DFT results

Formula; Symmetry; Method; Result
ScAlN2; C2/m; PET-MAD-S 1.6 (machine-learned potential); "volume of the conventional unit cell 157.3 Å³; number of formula units Z 4"
CoPtNi2; P4/mmm; DFT-r2SCAN; "unit cell volume 48.04 Å³; number of formula units Z 1"
Yb3Fe5O12; Ia-3d; r²SCAN+U; "unit cell volume 1859 Å³; number of formula units Z 8"
Ac2 Ba2 Br1 I1 O4; Amm2, orthorhombic; DFT-PBEsol; unit-cell volume (20 atoms) 508.8 Å³
Ba1 Cd2 O4 Zn1; P4/mmm, tetragonal; MACE-MPA-0 (machine-learned potential); conventional cell volume (Z = 1) 124.9 Å³
Ba1 O6 Sr1 Ti2; P4/mmm, tetragonal; CHGNet 0.3.0 (machine-learned potential); "unit cell volume 127.0 Å³; number of atoms in the cell 10"
Ge1 Se4 Sr2; P2₁/m, monoclinic; r²SCAN+rVV10; "cell volume 393.5 Å³; number of atoms in the cell 14; volume per atom 28.11 Å³"
Au1 Bi1 O1 Te1; Cmme, orthorhombic; PBEsol+D3(BJ); "unit-cell volume 326.3 Å³; number of formula units Z 4"
Mg2 Pb1; P-3m1, trigonal; LAK; "conventional cell volume 79.46 Å³; number of formula units Z 1"
Au1 Cu3 O2; P2, monoclinic; r²SCAN+rVV10; "cell volume 164.6 Å³; number of atoms in the cell 12"
Al3 As1 Ga1 P3; Pm, monoclinic; DFT-PBEsol; "volume of the unit cell 167.8 Å³; number of formula units Z 1"
N1 Ti1; -; PET-MAD-S 1.6 (machine-learned potential); "cell volume V (8 atoms) 76.31 Å³; volume per atom 9.538 Å³"